At the r2SCAN+rVV10 with HSE06 band edges level, a bcc Na(110)/cubic ZnSe(110) Schottky contact (remark: this method failed a lab check: a barrier's change between two metals on one substrate) shows an electron barrier of 0.31 eV and a hole barrier of 2.04 eV.